DFT results

We ran r²SCAN+rVV10 on LiPb2Br6 (Pnnm) and found that its convex hull distance ΔE$_{hull}$ is 84 meV/atom, its crystal binding energy relative to isolated atoms is 2.86 eV per atom, its density of states at the Fermi level is 0.68 per eV per atom, its γ$_{band}$ is 14.40 mJ/(mol K²), its ρ$_{calc}$ is 5.25 g/cm³ and its formation energy E$_f$ calculated with spin–orbit coupling (SOC) is -0.949 eV per atom.
We ran r²SCAN on monoclinic HfZn$_{11}$Al intermetallic (C2/m) and found that its convex hull distance ΔE$_{hull}$ is 29 meV/atom, its crystal binding energy relative to isolated atoms is 2.10 eV per atom, its density of states at the Fermi level is 0.22 per eV per atom, its γ$_{band}$ is 6.6 mJ/(mol K²), its ρ$_{calc}$ is 8.07 g/cm³ and its formation energy E$_f$ calculated with spin–orbit coupling (SOC) is -0.088 eV per atom.
When tetragonal Rh$_2$HfSn intermetallic (I4/mmm) is calculated with r²SCAN, the convex hull distance ΔE$_{hull}$ is 3 meV/atom, the crystal binding energy relative to isolated atoms is 5.96 eV per atom, the density of states at the Fermi level is 0.30 per eV per atom, the γ$_{band}$ is 2.80 mJ/(mol K²), the ρ$_{calc}$ is 12.52 g/cm³ and the formation energy E$_f$ calculated with spin–orbit coupling (SOC) is -0.838 eV per atom.
When olivine-type LiMnAsO$_4$ is calculated with r²SCAN+U, the vibrational entropy at 50 K is 7.7 J/(mol K), the vibrational entropy at 100 K is 33.6 J/(mol K), the vibrational entropy at 200 K is 91.0 J/(mol K), the vibrational entropy at 298 K is 138.6 J/(mol K), the vibrational entropy at 600 K is 242.2 J/(mol K) and the vibrational entropy at 1000 K is 326.2 J/(mol K).
When Rh4Ni5 (I4/mmm) is calculated with PBEsol+DMFT, the γ$_{el}$ is 74.826 mJ/(mol K²).
When trigonal Hf$_3$TiCr$_8$ intermetallic (P3m1) is calculated with r²SCAN, the convex hull distance ΔE$_{hull}$ is 115 meV/atom, the crystal binding energy relative to isolated atoms is 4.19 eV per atom, the density of states at the Fermi level is 0.55 per eV per atom, the γ$_{band}$ is 15.5 mJ/(mol K²), the ρ$_{calc}$ is 9.50 g/cm³ and the formation energy E$_f$ calculated with spin–orbit coupling (SOC) is 0.108 eV per atom.
We ran r²SCAN+U on orthorhombic chromium oxide CrO (Cccm) and found that its vibrational entropy at 50 K is 2.0 J/(mol K), its vibrational entropy at 100 K is 8.8 J/(mol K), its vibrational entropy at 200 K is 24.4 J/(mol K), its vibrational entropy at 298 K is 38.0 J/(mol K), its vibrational entropy at 600 K is 68.0 J/(mol K) and its vibrational entropy at 1000 K is 92.4 J/(mol K).
We ran r²SCAN+rVV10 on BaGaAlTe4 (P4/nbm) and found that its vibrational entropy at 50 K is 58.1 J/(mol K), its vibrational entropy at 100 K is 133.0 J/(mol K), its vibrational entropy at 200 K is 234.5 J/(mol K), its vibrational entropy at 298 K is 299.6 J/(mol K), its vibrational entropy at 600 K is 418.6 J/(mol K) and its vibrational entropy at 1000 K is 507.5 J/(mol K).